DFT results

VGeAs [I4mm]
functional: SCAN
volume of the conventional unit cell (Z = 2): 86.35 Å³

Be2Ge2P3Bi [C2]
functional: r²SCAN+rVV10+SOC
conventional cell volume: 312.2 Å³
number of formula units Z: 2

BaCaTi2O6 [P4/mmm]
functional: DFT (PBEsol)
unit cell volume: 119.2 Å³
number of formula units Z: 1

LaNi4Al [Cmmm]
functional: PET-OMat-S (machine-learned potential)
unit cell volume: 178.5 Å³
number of formula units Z: 2

NaIn2I3 [Immm]
functional: DFT (PBEsol)
cell volume: 448.4 Å³
number of formula units Z: 2

TiAg2 [P6/mmm]
functional: DFT-LDA
cell volume (Z = 1): 47.80 Å³
volume per atom: 15.93 Å³

Sc3Pt2Ga3 [P-62m]
functional: DFT (PBEsol)
unit-cell volume: 142.6 Å³
number of formula units Z: 1
volume per atom: 17.82 Å³

Mn3Fe9C4 [P1]
functional: r2SCAN meta-GGA
unit cell volume (Z = 1): 158.9 Å³

α-La2S3
functional: r²SCAN+rVV10
volume of the conventional unit cell: 499.0 Å³
number of atoms in the cell: 20
volume per atom: 24.95 Å³

SrAl2Si2 [P-3m1]
functional: r²SCAN+rVV10
volume of the unit cell: 112.3 Å³
number of atoms in the cell: 5

MgMoCo [Pnma]
functional: r2SCAN meta-GGA
cell volume V: 183.0 Å³
number of atoms in the cell: 12

D024 ZrPd3 [P63/mmc]
functional: r²SCAN+D4
unit cell volume: 254.2 Å³
number of atoms in the cell: 16